Computed values

crystal, symmetry, case, theory, remark, result
orthorhombic NH4CsF2, Pnma, CB electrons, HSE06 + spin-orbit coupling, -, "S (300 K, doping 1e+18 cm⁻³) -407 μV/K; S (300 K, doping 1e+19 cm⁻³) -216 μV/K; S (300 K, doping 1e+20 cm⁻³) -71 μV/K"
monoclinic C2H3CuN4S, P21/c, CB electrons, r2SCAN + spin-orbit coupling, "The electrons are so heavy that they may hop rather than move in bands, which the calculation assumes", "S (300 K, doping 1e+18 cm⁻³) -770 μV/K; S (300 K, doping 1e+19 cm⁻³) -572 μV/K; S (300 K, doping 1e+20 cm⁻³) -373 μV/K; S (300 K, doping 1e+21 cm⁻³) -170 μV/K"
PbFCl-type ZrOS, -, p-type carriers, r2SCAN + spin-orbit coupling, -, "S (300 K, doping 1e+18 cm⁻³) 453 μV/K; S (300 K, doping 1e+19 cm⁻³) 264 μV/K; S (300 K, doping 1e+20 cm⁻³) 125 μV/K; S (300 K, doping 1e+21 cm⁻³) 34 μV/K"
triclinic Na3MgHP2O8, P-1, p-type carriers, HSE06 + spin-orbit coupling, -, "S (300 K, doping 1e+18 cm⁻³) 699 μV/K; S (300 K, doping 1e+19 cm⁻³) 501 μV/K; S (300 K, doping 1e+20 cm⁻³) 305 μV/K; S (300 K, doping 1e+21 cm⁻³) 125 μV/K"
orthorhombic Ba4RhSbO8, Cmmm, p-type carriers, HSE06 + spin-orbit coupling, -, "S (300 K, doping 1e+18 cm⁻³) 633 μV/K; S (300 K, doping 1e+19 cm⁻³) 436 μV/K; S (300 K, doping 1e+20 cm⁻³) 248 μV/K; S (300 K, doping 1e+21 cm⁻³) 108 μV/K"
SrZn2Sb2, P-3m1, electrons, HSE06 + spin-orbit coupling, -, "S (300 K, doping 1e+18 cm⁻³) -317 μV/K; S (300 K, doping 1e+19 cm⁻³) -172 μV/K; S (300 K, doping 1e+20 cm⁻³) -35 μV/K"
cubic Ca6PtO8, Fm-3m, CB electrons, HSE06 + spin-orbit coupling, -, "S (300 K, doping 1e+18 cm⁻³) -552 μV/K; S (300 K, doping 1e+19 cm⁻³) -355 μV/K; S (300 K, doping 1e+20 cm⁻³) -170 μV/K; S (300 K, doping 1e+21 cm⁻³) -48 μV/K"
Ga8As7P, F-43m, holes, r2SCAN + spin-orbit coupling, -, "S (300 K, doping 1e+18 cm⁻³) 437 μV/K; S (300 K, doping 1e+19 cm⁻³) 246 μV/K; S (300 K, doping 1e+20 cm⁻³) 101 μV/K; S (300 K, doping 1e+21 cm⁻³) 41 μV/K"
monoclinic RbSc5Te8, C2/m, p-type carriers, HSE06 + spin-orbit coupling, -, "S (300 K, doping 1e+18 cm⁻³) 360 μV/K; S (300 K, doping 1e+19 cm⁻³) 184 μV/K; S (300 K, doping 1e+20 cm⁻³) 83 μV/K; S (300 K, doping 1e+21 cm⁻³) 16 μV/K"
monoclinic Ge2AsS2, C2/m, CB electrons, r2SCAN + spin-orbit coupling, "The undoped crystal's own electrons and holes change the coefficient by 10 μV/K or more up to 10²¹ per cm³ at 300 K, up to 10²¹ at 600 K and up to 10²¹ at 900 K, and the second set's often at heavier doping and lower temperature too. Those values, of which some even have their sign reversed, hang on the overlap, and on giving electrons and holes the same relaxation time. r2SCAN can close a real gap. HSE06 gives these bands no gap", "S (300 K, doping 1e+18 cm⁻³) 6 μV/K; S (300 K, doping 1e+19 cm⁻³) 6 μV/K; S (300 K, doping 1e+20 cm⁻³) 6 μV/K; S (300 K, doping 1e+21 cm⁻³) 9 μV/K"
alpha-As2Te3, C2/m, electrons, HSE06 + spin-orbit coupling, -, "S (300 K, doping 1e+18 cm⁻³) -342 μV/K; S (300 K, doping 1e+19 cm⁻³) -171 μV/K; S (300 K, doping 1e+20 cm⁻³) -86 μV/K; S (300 K, doping 1e+21 cm⁻³) -34 μV/K"
monoclinic La3YSc4O12, Pm, p-type carriers, r2SCAN + spin-orbit coupling, -, "S (300 K, doping 1e+18 cm⁻³) 714 μV/K; S (300 K, doping 1e+19 cm⁻³) 516 μV/K; S (300 K, doping 1e+20 cm⁻³) 323 μV/K; S (300 K, doping 1e+21 cm⁻³) 150 μV/K"
monoclinic ordered MgGeAs1.5P0.5, C2, p-type carriers, HSE06 + spin-orbit coupling, -, "S (300 K, doping 1e+18 cm⁻³) 377 μV/K; S (300 K, doping 1e+19 cm⁻³) 205 μV/K; S (300 K, doping 1e+20 cm⁻³) 112 μV/K; S (300 K, doping 1e+21 cm⁻³) 46 μV/K"
monoclinic ordered Mg0.5Cd0.5Te0.75Se0.25, C2, p-type carriers, HSE06 + spin-orbit coupling, -, "S (300 K, doping 1e+18 cm⁻³) 483 μV/K; S (300 K, doping 1e+19 cm⁻³) 294 μV/K; S (300 K, doping 1e+20 cm⁻³) 142 μV/K; S (300 K, doping 1e+21 cm⁻³) 45 μV/K"
hexagonal DyCuPb, P63mc, CB electrons, r2SCAN + spin-orbit coupling, "The undoped crystal's own electrons and holes change the coefficient by 10 μV/K or more up to 10²¹ per cm³ at 300 K, up to 10²¹ at 600 K and up to 10²¹ at 900 K, and the second set's often at heavier doping and lower temperature too. Those values hang on the overlap, and on giving electrons and holes the same relaxation time. r2SCAN can close a real gap. In the DFT code and without spin-orbit coupling, HSE06 gives these bands no gap", "S (300 K, doping 1e+18 cm⁻³) -15 μV/K; S (300 K, doping 1e+19 cm⁻³) -15 μV/K; S (300 K, doping 1e+20 cm⁻³) -15 μV/K; S (300 K, doping 1e+21 cm⁻³) -15 μV/K"
cubic SmBi, Fm-3m, p-type carriers, DFT-HSE06, -, "S (300 K, doping 1e+18 cm⁻³) -4 μV/K; S (300 K, doping 1e+19 cm⁻³) -4 μV/K; S (300 K, doping 1e+20 cm⁻³) -4 μV/K; S (300 K, doping 1e+21 cm⁻³) 5 μV/K"
low-temperature argyrodite Li6AsS5I, -, p-type carriers, HSE06 + spin-orbit coupling, -, "S (300 K, doping 1e+18 cm⁻³) 576 μV/K; S (300 K, doping 1e+19 cm⁻³) 380 μV/K; S (300 K, doping 1e+20 cm⁻³) 201 μV/K"
alpha-HfNBr, -, CB electrons, HSE06 + spin-orbit coupling, -, "S (300 K, doping 1e+18 cm⁻³) -494 μV/K; S (300 K, doping 1e+19 cm⁻³) -296 μV/K; S (300 K, doping 1e+20 cm⁻³) -104 μV/K; S (300 K, doping 1e+21 cm⁻³) -11 μV/K"
Bi2PdO4, P4/ncc, holes, HSE06 + spin-orbit coupling, -, "S (300 K, doping 1e+18 cm⁻³) 697 μV/K; S (300 K, doping 1e+19 cm⁻³) 499 μV/K; S (300 K, doping 1e+20 cm⁻³) 298 μV/K; S (300 K, doping 1e+21 cm⁻³) 81 μV/K"
defect chalcopyrite ZnAl2Se4, -, CB electrons, r2SCAN + spin-orbit coupling, -, "S (300 K, doping 1e+18 cm⁻³) -302 μV/K; S (300 K, doping 1e+19 cm⁻³) -128 μV/K; S (300 K, doping 1e+20 cm⁻³) -37 μV/K"
rhombohedral LiNbO3, R3c, CB electrons, HSE06 + spin-orbit coupling, -, "S (300 K, doping 1e+18 cm⁻³) -721 μV/K; S (300 K, doping 1e+19 cm⁻³) -523 μV/K; S (300 K, doping 1e+20 cm⁻³) -329 μV/K; S (300 K, doping 1e+21 cm⁻³) -161 μV/K"
tetragonal CuHg2GaS4, I-4, CB electrons, HSE06 + spin-orbit coupling, -, "S (300 K, doping 1e+18 cm⁻³) -223 μV/K; S (300 K, doping 1e+19 cm⁻³) -78 μV/K; S (300 K, doping 1e+20 cm⁻³) -23 μV/K"
CsAuS, Cmcm, holes, r2SCAN + spin-orbit coupling, -, "S (300 K, doping 1e+18 cm⁻³) 534 μV/K; S (300 K, doping 1e+19 cm⁻³) 338 μV/K; S (300 K, doping 1e+20 cm⁻³) 160 μV/K; S (300 K, doping 1e+21 cm⁻³) 62 μV/K"
tetragonal Ag4TeO5, I4/m, CB electrons, HSE06 + spin-orbit coupling, -, "S (300 K, doping 1e+18 cm⁻³) -395 μV/K; S (300 K, doping 1e+19 cm⁻³) -208 μV/K; S (300 K, doping 1e+20 cm⁻³) -69 μV/K"